Calculated properties

According to r2SCAN+U+rVV10 shifted to the HSE06 gap, hexagonal Fe$_{2}$Cs$_{3}$Br$_{9}$ in P6$_{3}$/mmc, hexagonal has a refractive index perpendicular to the c axis at 589 nm of 2.17 and a refractive index along the c axis at 589 nm of 2.16.
At the r2SCAN+rVV10 level, amorphous In53Sn34Ga13 oxide (remark: a learned potential made the glass) shows a constant-volume specific heat (harmonic approximation, 100 K) of 0.165 J/(g K), a constant-volume specific heat (harmonic approximation, 150 K) of 0.241 J/(g K), a constant-volume specific heat (harmonic approximation, 200 K) of 0.300 J/(g K), a constant-volume specific heat (harmonic approximation, 250 K) of 0.344 J/(g K), a constant-volume specific heat (harmonic approximation, 300 K) of 0.375 J/(g K) and a constant-volume specific heat (harmonic approximation, 400 K) of 0.415 J/(g K).
At the r2SCAN level, tetragonal InZn$_{2}$La$_{3}$ in P4/mmm, tetragonal shows a product of resistivity and electron mean free path along the least favourable axis of 19.5 ×10⁻¹⁶ Ω m² and a current spin polarization of -2 %.
Measurements on Dy2Ti2O7 (Fd-3m) find a density of 6870 kg/m³. According to r2SCAN, Dy2Ti2O7 in Fd-3m (remark: 4f levels left out) has an E_above_hull of 14 meV/atom and a mass density of 6.90 g/cm3.
According to r2SCAN, tetragonal InZnSc$_{2}$ in P4/mmm, tetragonal has an interband part of Im ε(ω) at a photon energy of 3 eV of 12 and an interband part of Im ε(ω) at a photon energy of 5 eV of 8.9.
At the r2SCAN+rVV10 with HSE06 band edges level, the R$\bar{3}$c Al$_{2}$O$_{3}$ (01$\bar{1}$2)/P4$_{2}$/mmc PtS (001) heterojunction, coincidence cell 3 shows a valence band offset ΔE$_{v}$ (positive if lower in the substrate) of -1.46 eV and a conduction band offset ΔE$_{c}$ (positive if lower in the substrate) of 5.17 eV.
According to r2SCAN, tetragonal CrCaO$_{4}$ in I4$_{1}$/amd, tetragonal has an isochoric specific heat capacity (298 K) of 0.698 J/(g K).
According to r2SCAN+rVV10, monoclinic C$_{12}$H$_{11}$NO$_{3}$ in Pc, monoclinic has a hole effective mass along [100] of 2.0 m0 and a hole effective mass along the b axis of 7.3 m0.
According to vdW-DF-cx, CsCl-type IrLu has a spin moment of iridium of 0.00 Bohr magnetons.
At the r2SCAN+rVV10 level, BaCu2GeSe4 in I222 shows a rate of change of the band gap with pressure of -114 meV/GPa, a calculated hydrostatic deformation potential of the gap (dE_g/dlnV) of 3.60 eV, a calculated hydrostatic deformation potential of the lowest direct gap (dE/d ln V) of 3.60 eV and a modulus of hydrostatic compression of 31.6 GPa.
According to r2SCAN with HSE06 band edges, a Ca vacancy defect in hexagonal Ga$_{2}$CaAs$_{2}$ in P6$_{3}$/mmc, hexagonal (in the growth that favours it most) (remark: further charges may be stable) has a formation energy at the VBM for charge state -2 of 0.20 eV.
According to r2SCAN, trigonal Co$_{2}$Ag$_{2}$In$_{3}$Sb$_{3}$ in P3m1, trigonal (-1.2% uniaxial strain along [1-100]) has a mean transverse strain ε$_{trans}$ of 0.494 %.